{"formula": "Ba₃Au₄Zn₇", "sg": "No. 12", "xc": "r²SCAN", "ε′(633 nm)": -8.8, "dielectric loss factor ε″ at 633 nm wavelength": 17}
{"formula": "CrNi₅", "sg": "No. 189", "xc": "r²SCAN", "ε′(633 nm)": -13, "dielectric loss factor ε″ at 633 nm wavelength": 26}
{"formula": "Ti₃In", "sg": "No. 223", "xc": "r²SCAN", "ε′(633 nm)": -6.5, "dielectric loss factor ε″ at 633 nm wavelength": 23}
{"formula": "HfGa", "sg": "No. 57", "xc": "r²SCAN", "ε′(633 nm)": 2.6, "dielectric loss factor ε″ at 633 nm wavelength": 21}
{"formula": "NiAs-type titanium monoselenide", "xc": "r²SCAN", "ε′(633 nm)": -1.4, "dielectric loss factor ε″ at 633 nm wavelength": 11}
{"formula": "Pd5CuGa6", "sg": "Cmmm", "xc": "r²SCAN", "ε′(633 nm)": -7.9, "dielectric loss factor ε″ at 633 nm wavelength": 13}
{"formula": "BaNi12B6", "sg": "R-3m", "xc": "r²SCAN", "ε′(633 nm)": -4.8, "dielectric loss factor ε″ at 633 nm wavelength": 17}
{"formula": "MgNiIrZn", "sg": "F-43m", "xc": "r²SCAN", "ε′(633 nm)": -8.2, "dielectric loss factor ε″ at 633 nm wavelength": 18}
{"formula": "Mg4Pd3Ga", "sg": "P4/mmm", "xc": "r²SCAN", "ε′(633 nm)": -15, "dielectric loss factor ε″ at 633 nm wavelength": 13}
{"formula": "Pd₃Au₂Bi₂", "sg": "No. 12", "xc": "r²SCAN", "ε′(633 nm)": -4.6, "dielectric loss factor ε″ at 633 nm wavelength": 23}
{"formula": "Y6NiTe5", "sg": "C2/m", "xc": "r2SCAN+rVV10", "ε′(633 nm)": 5.7, "dielectric loss factor ε″ at 633 nm wavelength": 4.8}
{"formula": "Ba₂MgAg₄Zn₃", "sg": "No. 115", "xc": "r²SCAN", "ε′(633 nm)": -14, "dielectric loss factor ε″ at 633 nm wavelength": 15}